DFT results

Mg₄Au₅Ge (P4/mmm) was studied in r2SCAN, where its G equals 25.2 GPa, its E-modulus equals 69.5 GPa, its Poisson ratio (ν) equals 0.38, its ρ equals 10.9 g/cm^3, its bulk modulus (K) equals 94.9 GPa and its universal elastic anisotropy index equals 2.7. Within r2SCAN, Rh₆AuIn₅ (Cmmm) is found to have a G of 68.9 GPa, an E-modulus of 183 GPa, a Poisson ratio (ν) of 0.33, a ρ of 11.8 g/cm^3, a bulk modulus (K) of 176 GPa and a universal elastic anisotropy index of 0.77. BaCaCu2Zn2 (P-3m1) was studied in r2SCAN, where its G equals 9.3 GPa, its E-modulus equals 26.1 GPa, its Poisson ratio (ν) equals 0.40, its ρ equals 5.21 g/cm^3, its bulk modulus (K) equals 39.2 GPa and its universal elastic anisotropy index equals 1.2. Within r2SCAN, V₆PtAl (Pm3̄) is found to have a G of 102 GPa, an E-modulus of 257 GPa, a Poisson ratio (ν) of 0.26, a ρ of 8.04 g/cm^3 and a bulk modulus (K) of 178 GPa. Within r2SCAN, Fe₂NiB (I4̄) is found to have a G of 95.4 GPa, an E-modulus of 250 GPa, a Poisson ratio (ν) of 0.31, a ρ of 7.79 g/cm^3, a bulk modulus (K) of 216 GPa and a universal elastic anisotropy index of 0.50. Within r2SCAN, Lu₂O₂(O₂) (C2/m) is found to have a G of 78 GPa and an E-modulus of 203 GPa. Within r2SCAN, Zr₃GeO₈ (I4̄2m) is found to have a G of 64 GPa and an E-modulus of 175 GPa. LaMg₈Ag₄ (I4/mmm) was studied in r2SCAN, where its G equals 22.4 GPa, its E-modulus equals 59.3 GPa, its Poisson ratio (ν) equals 0.32, its ρ equals 4.61 g/cm^3, its bulk modulus (K) equals 55.7 GPa and its universal elastic anisotropy index equals 1.2. Within r2SCAN, LaCu₂O₄ (C2/c) is found to have a G of 52 GPa and an E-modulus of 140 GPa. Within r²SCAN+rVV10, Tl2TcCl6 (Fm-3m) is found to have a G of 11.4 GPa, an E-modulus of 29.7 GPa, a Poisson ratio (ν) of 0.30, a ρ of 5.19 g/cm^3, a bulk modulus (K) of 24.5 GPa and a universal elastic anisotropy index of 0.43. ordered Hf₀.₅Zr₀.₅In (Cmmm) was studied in r2SCAN, where its G equals 58.2 GPa, its E-modulus equals 147 GPa, its Poisson ratio (ν) equals 0.26, its ρ equals 9.58 g/cm^3, its bulk modulus (K) equals 104 GPa and its universal elastic anisotropy index equals 0.69. Y₃Pt₁₂Sb (P4/mmm) was studied in r2SCAN, where its G equals 66.4 GPa, its E-modulus equals 179 GPa, its Poisson ratio (ν) equals 0.35, its ρ equals 16.6 g/cm^3, its bulk modulus (K) equals 192 GPa and its universal elastic anisotropy index equals 0.38. Cs₃AlO₃ (P2₁/c) was studied in r2SCAN, where its G equals 9.9 GPa, its E-modulus equals 26.1 GPa, its Poisson ratio (ν) equals 0.33, its ρ equals 4.75 g/cm^3, its bulk modulus (K) equals 22.8 GPa and its universal elastic anisotropy index equals 1.8. KZn(CO₃)F (P6̄c2) was studied in r2SCAN, where its G equals 22.9 GPa, its E-modulus equals 61.3 GPa, its Poisson ratio (ν) equals 0.34, its ρ equals 3.36 g/cm^3, its bulk modulus (K) equals 62.1 GPa and its universal elastic anisotropy index equals 0.46. ordered Hf₀.₅Zr₀.₅Ni (Amm2) was studied in r2SCAN, where its G equals 40 GPa and its E-modulus equals 111 GPa. Within r2SCAN, ZnInNS (Pca2₁) is found to have a G of 44 GPa and an E-modulus of 116 GPa. Within r2SCAN, Sc₃Ru₅Si₂ (P4/mbm) is found to have a G of 84.9 GPa, an E-modulus of 220 GPa, a Poisson ratio (ν) of 0.29, a ρ of 7.50 g/cm^3, a bulk modulus (K) of 176 GPa and a universal elastic anisotropy index of 0.07. Within r2SCAN, LiCaBO3 (Pbca) is found to have a G of 49 GPa and an E-modulus of 124 GPa. In the lab, Y2MgS4 (Pnma) shows a density of 3.62 g/cm³ (α, Yb3S4 type, low-temperature modification, direct density measurement). Within r2SCAN, Y₂MgS₄ (Pnma) is found to have a G of 28.0 GPa, an E-modulus of 73.7 GPa, a Poisson ratio (ν) of 0.32, a ρ of 3.17 g/cm^3, a bulk modulus (K) of 65.9 GPa and a universal elastic anisotropy index of 0.08. Within r2SCAN, InZr₅S₈ (C2/m) is found to have a G of 29.8 GPa, an E-modulus of 76.1 GPa, a Poisson ratio (ν) of 0.28, a ρ of 4.44 g/cm^3, a bulk modulus (K) of 55.3 GPa and a universal elastic anisotropy index of 0.61. TiNi4IrAl2 (I4/mmm) was studied in r2SCAN, where its G equals 98 GPa and its E-modulus equals 255 GPa. Within r2SCAN, Fe₃Ni₃Pt₂ (Pmmm) is found to have a G of 94 GPa and an E-modulus of 245 GPa. Y3IrIn3Si2 (P-62m) was studied in r2SCAN, where its G equals 64.1 GPa, its E-modulus equals 157 GPa, its Poisson ratio (ν) equals 0.23, its ρ equals 7.35 g/cm^3, its bulk modulus (K) equals 95.6 GPa and its universal elastic anisotropy index equals 0.17. HTeO3 (Pna21) was studied in r²SCAN+rVV10, where its G equals 35.3 GPa, its E-modulus equals 85.5 GPa, its Poisson ratio (ν) equals 0.21, its ρ equals 5.15 g/cm^3, its bulk modulus (K) equals 48.5 GPa and its universal elastic anisotropy index equals 0.22.